Calculated properties

Crystal; Space group; System; Theory; Remark; Net magnetic moment [μB/atom]
Al2WMoO4Cl8; C2/m; -; r²SCAN+U+rVV10; -; 0.0
monoclinic Sr₈AsN₄; C2/m, monoclinic; -; r²SCAN+rVV10; -; 0.0
pyrochlore cadmium pyrotantalate; -; -; r2SCAN meta-GGA; -; 0.0
V2MnFe5; P4/mmm; -; r2SCAN meta-GGA; -; 1.3
Ba2MnSe4; Fmmm; -2% uniaxial strain along [100]; DFT (PBEsol); not the ground state; 0.0
Rb2MnF4; I4/mmm; -; r²SCAN+rVV10; not the ground state; 0.7
rhombohedral Al₃Co₈Fe₄Si; R3̄m, rhombohedral; -; r2SCAN meta-GGA; -; 1.3
trigonal TiTeS; P3m1, trigonal; -; r²SCAN+D4; -; 0.0
hexagonal NiFrCl₃; P6₃/mmc, hexagonal; -; r²SCAN+U+rVV10; -; 0.0
orthorhombic VOTe; Pmmn, orthorhombic; -; r²SCAN+rVV10; -; 0.5
tetragonal BiCuOSe (bismuth copper oxyselenide); P4/nmm, tetragonal; -; r²SCAN+rVV10; -; 0.0
Th2Se3; Pnma; -; r2SCAN meta-GGA; the magnetic order is undecided; 0.1
trigonal Bi₂VLu; P3m1, trigonal; -; r²SCAN+rVV10; -; 0.0
tetragonal Fe₂YGeP; I4mm, tetragonal; -; r2SCAN meta-GGA; -; 1.0
Hf2MnZn6; P-3m1; -; r2SCAN meta-GGA; -; 0.0
tetragonal Ti₄MnN₅; I4/m, tetragonal; -; r2SCAN meta-GGA; -; 0.0
cubic InEu₃O; Pm3̄m, cubic; -; r2SCAN meta-GGA; the magnetic order is undecided; 0.0
HgVC4N4S4; I-4; -; DFT (PBEsol); -; 0.1
tetragonal RhHf₅Sb₂; I4/mcm, tetragonal; -; r2SCAN meta-GGA; -; 0.1
triclinic Sr₅Ca₂Hf₇B₁₄O₄₂; P1̄, triclinic; -; PBE0; -; 0.0
tetragonal CuCeOTe; P4/nmm, tetragonal; -; HSEsol; -; 0.2
hexagonal Ni₄Sb₃Te₂; P6₃/mmc, hexagonal; -; r2SCAN meta-GGA; -; 0.0
monoclinic FeLaCsS₃; P2₁/m, monoclinic; -; r²SCAN+rVV10; -; 0.0
tetragonal Ga₂InHf; I4/mmm, tetragonal; -; r2SCAN meta-GGA; -; 0.0